Simulation summary

r²SCAN predicts that NbRu2Zn (space group Fm-3m) has a bulk modulus of 233 GPa.
r2SCAN+rVV10 gives BaGeSb (space group No. 187) a bulk modulus of 40 GPa.